DFT results

compound & symmetry & case & functional & remark & result \\
\hline
Zn$_2$CaS$_3$ & C2/m, monoclinic & - & DFT (PBEsol) & - & V/N 17.9 A^3/atom \\
CrTl$_2$KBr$_6$ & R-3, rhombohedral & - & r2SCAN+U+rVV10 & - & electron effective mass 2.20 m0 \\
IrTiSr$_2$O$_6$ & C2/m, monoclinic & - & r2SCAN meta-GGA & - & J$_s$ 0.097 T; Fermi-level spin polarization -92 % \\
C8H10O5 & P21 & - & r2SCAN+rVV10 & - & C46 -2.7 GPa \\
Ba6IrCu2 & Pnnm & - & r2SCAN meta-GGA & - & partial DOS of Ba 5d states at E$_F$ per eV and Ba atom 0.52; partial DOS of Ir 5d states at E$_F$ per eV and Ir atom 0.092; partial DOS of Cu 3d states at E$_F$ per eV and Cu atom 0.015 \\
Hf3MoC4 & Pm-3m & - & HSE06 hybrid DFT & doubtful: it includes the strain energy of another functional's geometry & E$_f$ -0.75 eV atom⁻¹ \\
InScS$_3$ & R3c, rhombohedral & constrained to the ScBiS$_3$ lattice & r2SCAN meta-GGA & - & average nearest-neighbor distance 2.640 Å; average In-site bond length (6 nearest neighbors) 2.734 Å \\
Co2Pt & Cmcm & spins 90° spiral & DFT (PBEsol) & - & highest spin magnetic moment among all atomic sites 1.530 μ_B; relative energy vs. the run started with all spins parallel 168.6 meV per Co atom; electronic DOS in a window of about ±0.4 eV centered on the Fermi energy 1.579 states/eV per atom \\
Mg$_3$Rb$_4$F$_{10}$ & I4/mmm, tetragonal & - & r2SCAN meta-GGA & - & E$_{hull}$ 0.0 meV/atom; cohesive energy of the solid 4.46 eV atom⁻¹; volumetric mass density 4.06 g/cm^3 \\
Yb(SeO3)F & P-1 & - & r2SCAN shifted to the HSE06 gap & - & principal refractive index at 589 nm (axis close to the bc-plane normal) 1.60; n(589 nm) at 9° from c 1.70; refractive index for 589 nm light polarised at an angle of 7° to the b-axis 1.77 \\
InLu$_2$Si$_2$ & P4/mbm, tetragonal & (211)-oriented surface & r2SCAN meta-GGA & - & vacuum work function 4.03 eV \\
Ge$_{13}$C & I-4m2, tetragonal & - & DFT (PBEsol) & - & bulk modulus K 74 GPa \\